compound & symmetry & theory & result \\
\hline
ClEuHO & #186 & r2SCAN & unit cell volume (Z = 2) 143.9 Å³; volume per atom 17.99 Å³ \\
barium cobalt oxide BaCo2O4 & #12 & r2SCAN+U & cell volume 429.2 Å³; number of formula units Z 4 \\
tungsten tin oxide WSnO4 & #123 & PET-OMAD-S (machine-learned potential) & unit cell volume 62.92 Å³; number of formula units Z 1 \\
sodium silver iron bromide NaAgFeBr4 & #10 & optB88-vdW & unit cell volume (7 atoms) 186.0 Å³ \\
MgSSe2Zn2 & #36 & PET-OMat-S (machine-learned potential) & unit-cell volume (24 atoms) 563.7 Å³ \\
Ba2SrHf3O9 & Cmmm & r2SCAN & unit-cell volume (30 atoms) 427.0 Å³ \\
calcium aluminum niobium oxide Ca2AlNbO6 & #87 & HSE06 & unit cell volume 221.2 Å³; number of formula units Z 2 \\
As4In5Sb & #160 & HSE06 & unit cell volume (hexagonal axes) 893.3 Å³; number of formula units Z 3 \\
TaCo12Ga3 intermetallic & #123 & PBE & conventional cell volume (16 atoms) 187.2 Å³ \\
lead mercury telluride Pb7HgTe8 & #47 & r2SCAN & unit-cell volume (Z = 1) 545.5 Å³ \\
Al2O8SbTa & #8 & PBEsol & volume of the unit cell (Z = 2) 283.8 Å³ \\
AlGa2N3 & P3m1 & LDA & unit-cell volume 65.25 Å³; number of formula units Z 1 \\
sodium indium bromide NaInBr2 & #63 & r2SCAN+rVV10 & unit-cell volume 462.9 Å³; number of atoms in the cell 16 \\
CsCl-type MgRh & Pm-3m & r2SCAN & unit cell volume (2 atoms) 29.45 Å³ \\
ε-Cu3Sn & #59 & PET-OMat-S (machine-learned potential) & cell volume V (Z = 2) 115.7 Å³ \\
FeCu3 intermetallic & #187 & r2SCAN & unit-cell volume (4 atoms) 46.56 Å³; volume per atom 11.64 Å³ \\